Computed values

Within r2SCAN+rVV10, BiKS4Zr (P-1, No. 2) is found to have a magnetic moment per atom of 0.0 μB/atom. Within r2SCAN+U, F3NaNi (Pm-3m, No. 221) is found to have a magnetic moment per atom of 0.0 μB/atom. In the lab, F3NaNi (phase not stated) shows a saturation moment per atom of 0.0118 μB (in a saturating field, 77 K, weak ferromagnetic moment of canted antiferromagnet).